Computed values

cubic bismuth palladium oxide (Bi4Pd6O19) (I23) / r²SCAN / Bi 6s projected DOS at the Fermi level (states/eV per Bi atom): 0.24 / Bi 6p projected DOS at the Fermi level (states/eV per Bi atom): 0.096 / Pd 4d projected DOS at the Fermi level (states/eV per Pd atom): 0.62 / O 2p projected DOS at the Fermi level (states/eV per O atom): 0.45
trigonal CaNaSbCl6 (P312) / LDA (remark: doubtful) / hole conductivity effective mass (directional harmonic mean): 1.605 m_0
Sc2Ti2O7 (C2/m) / r²SCAN / calculated Eg^dir: 4.34 eV
CeNpBr6 (C2/m) / r2SCAN+rVV10 / energy above the hull (EAH): 99 meV per atom / cohesive energy Ec: 4.24 eV/atom / theoretical density: 4.89 g/cm^3
AgScP2S6 (P-31c), P vacancy / r2SCAN+rVV10 with HSE06 band edges / (+1/0) thermodynamic transition level above the valence band edge: 1.49 eV / (+1/0) thermodynamic transition level below the conduction band edge: 1.48 eV / (0/−1) thermodynamic transition level above the valence band edge: 1.49 eV / (0/−1) thermodynamic transition level below the conduction band edge: 1.47 eV
orthorhombic cesium calcium aluminum telluride (CsCaAlTe3) (Cmcm) / r2SCAN+rVV10 / magnitude of the Ca quadrupole coupling constant: 1.16 MHz / highest nuclear quadrupole resonance frequency of calcium: 0.245 MHz / electric field gradient Vzz at Al: -2.45 ×10²¹ V/m² / Al quadrupolar asymmetry parameter ηQ: 0.45 / magnitude of the Al quadrupole coupling constant: 8.67 MHz / highest nuclear quadrupole resonance frequency of aluminum: 2.51 MHz
cubic barium ruthenium tantalum oxide (Ba2RuTaO6) (Fm-3m) / r²SCAN / highest magnetic moment on any atom: 0.61 μ_B / magnetization: 0.09 T / magnitude of the spin polarisation P at the Fermi energy: 100 % / lowest energy among non-FM spin configurations, referenced to FM: 39 meV per magnetic atom
tetragonal holmium iron silicide (HoFeSi) (P4/nmm) / r²SCAN / minimum Fe–Si interatomic distance: 2.49 Å / minimum Ho–Si interatomic distance: 2.89 Å